Simulation summary

According to DFT-PBE, CuNi3Al4 (Im-3m) has a cell volume of 197.9 Å³ and a number of formula units Z of 2.

According to DFT-r2SCAN, RaBe2H6 (C2/c) has a unit-cell volume (36 atoms) of 398.9 Å³ and a volume per atom of 11.08 Å³.

According to r2SCAN+rVV10, monoclinic BaGe2Br6 (C2/m, no. 12) has a volume of the unit cell (18 atoms) of 604.4 Å³ and a volume per atom of 33.58 Å³.

According to DFT-r2SCAN, hexagonal Ti4InGeN2 (P-6m2, no. 187) has a unit cell volume (Z = 1) of 108.6 Å³ and a volume per atom of 13.57 Å³.